First-principles data

Task: estimate the DFT (PBE) result for InGaPSb (Pmm2).
Answer: unit cell volume 112.4 Å³ and number of formula units Z 1

Task: estimate the r2SCAN+rVV10 result for Bi1 Cl6 Cs1 Pb1 (P312).
Answer: conventional cell volume 336.2 Å³, number of atoms in the cell 9 and volume per atom 37.35 Å³

Task: estimate the DFT (PBEsol) result for Ag1 Al1 Cu1 (R3m).
Answer: volume of the conventional unit cell (hexagonal axes, 9 atoms) 130.5 Å³

Task: estimate the PBE+D3(BJ) result for O1 Zn1 (P4/nmm).
Answer: volume of the unit cell 53.63 Å³ and number of atoms in the cell 4

Task: estimate the DFT-LDA result for L12 Pd3Sn (Pm-3m).
Answer: unit cell volume 61.38 Å³ and number of formula units Z 1

Q: What does r2SCAN meta-GGA give for Bi2 Pt1 Zr6 (P-62m)?
A: The volume of the conventional unit cell (9 atoms) is 205.0 Å³.

Task: estimate the HSE06 hybrid DFT result for Hg1 S2 Sr1 (R-3m).
Answer: unit-cell volume (hexagonal axes) 287.6 Å³ and number of atoms in the cell 12

Q: What does DFT (PBEsol) give for O3 Se1 (R-3c)?
A: The unit cell volume (hexagonal axes, 24 atoms) is 233.8 Å³.

Q: What does DFT (PBEsol) give for N2 O1 Ti1 Zr1 (C2/m)?
A: The unit cell volume (Z = 4) is 239.4 Å³.

Q: What does r2SCAN meta-GGA give for Sr2Sb2O7 (Imma)?
A: The volume of the unit cell (Z = 4) is 601.5 Å³ and the volume per atom is 13.67 Å³.

Q: What does r2SCAN meta-GGA give for Li2MgZnAs2 (I-42d)?
A: The unit cell volume is 440.9 Å³ and the number of atoms in the cell is 24.

Q: What does DFT (PBEsol) give for S3 Sc2 Se1 Sn1 (Cm)?
A: The volume of the conventional unit cell is 331.3 Å³ and the number of formula units Z is 2.

Q: What does r2SCAN+U give for popovite (Cu5O2(AsO4)2)?
A: The unit cell volume (Z = 1) is 203.1 Å³ and the volume per atom is 11.95 Å³.

Q: What does r2SCAN+SOC give for Ir3 Ru1 (Pmmm)?
A: The volume of the conventional unit cell (Z = 1) is 56.14 Å³.

Q: What does r2SCAN+rVV10+SOC give for O3 W1 (Pbcn)?
A: The cell volume (32 atoms) is 417.8 Å³.

Q: What does vdW-DF-cx give for Ge1 Si3 Ta1 V3 (Pm)?
A: The unit cell volume is 113.0 Å³ and the number of atoms in the cell is 8.

Task: estimate the r2SCAN meta-GGA result for Al6 Co5 Mn1 (Cmmm).
Answer: unit cell volume 281.8 Å³, number of formula units Z 2 and volume per atom 11.74 Å³

Task: estimate the DFT (PBEsol) result for Al1 Pt1 Ta1 (F-43m).
Answer: unit cell volume 217.1 Å³, number of atoms in the cell 12 and volume per atom 18.09 Å³

Task: estimate the PET-OMat-S (machine-learned potential) result for Ge2 La1 Ru2 Si4 Y1 (Amm2).
Answer: unit cell volume (Z = 2) 368.3 Å³ and volume per atom 18.42 Å³

Task: estimate the MACE-MPA-0 (machine-learned potential) result for Fe1 Gd1 Si1 (P4/nmm).
Answer: unit cell volume (Z = 2) 107.2 Å³

Task: estimate the r2SCAN+D4 result for As3 Ge2 P1 Zn2 (Fmm2).
Answer: volume of the unit cell 690.2 Å³, number of formula units Z 4 and volume per atom 21.57 Å³

Task: estimate the DFT (PBE) result for O4 Si1 Zr1 (F222).
Answer: unit cell volume 924.2 Å³ and number of atoms in the cell 48

Task: estimate the DFT (PBEsol) result for CdZnSe2 (P3m1).
Answer: cell volume (4 atoms) 100.4 Å³ and volume per atom 25.10 Å³

Q: What does DFT (PBEsol) give for CuZr (Cmcm)?
A: The unit cell volume (8 atoms) is 135.5 Å³.

Task: estimate the HSE06+D3 result for NdAlO3 (R-3c).
Answer: volume of the conventional unit cell (hexagonal axes, Z = 6) 308.4 Å³

Q: What does rev-vdW-DF2 give for GaAlSe3 (Cmc21)?
A: The cell volume is 462.8 Å³ and the number of atoms in the cell is 20.

Q: What does DFT (PBEsol) give for Cs2 Fe4 P3 Sb1 (Amm2)?
A: The conventional cell volume (20 atoms) is 425.7 Å³.

Task: estimate the r2SCAN+rVV10 result for Li2 P2 Ti1 (I-42d).
Answer: unit cell volume 378.0 Å³ and number of formula units Z 4

Task: estimate the HSE06 hybrid DFT result for Ag1 Ga2 Sr1 Zn1 (I-4m2).
Answer: volume of the unit cell (Z = 2) 215.7 Å³

Task: estimate the r2SCAN meta-GGA result for Ag1 Ga1 Mg2 S4 (Pmn2_1).
Answer: unit cell volume (16 atoms) 355.0 Å³

Q: What does r2SCAN+rVV10 give for Au1 Rb2 S4 V1 (Fddd)?
A: The conventional cell volume is 1726 Å³ and the number of formula units Z is 8.

Task: estimate the r2SCAN meta-GGA result for Y3Sc2Ga2N7 (I4/mmm).
Answer: volume of the conventional unit cell (Z = 2) 352.0 Å³ and volume per atom 12.57 Å³